Computed values

Calculations on Mg2MoO4 (space group P4122) with HSE06 hybrid DFT yield a computed band gap of 1.86 eV.
Calculations on Al3RhCo4Ir4 (space group P2/m) with HSE06 hybrid DFT yield a computed band gap of 0.00 eV.
With HSE06 hybrid DFT, we obtain for Ba3As2Sb (space group P-62m) (biaxial ε_∥ = -1.2%, (10-10) plane) a computed band gap of 0.81 eV.
With DD-RSH-CAM with spin-orbit coupling, we obtain for Ga4AsP3 (space group P-43m) a computed band gap of 1.91 eV. Experiment gives GaP0.75As0.25 (alloy, F-43m) a band gap of 2.12 eV (300 K, indirect, single-crystal epitaxial film, optical measurement).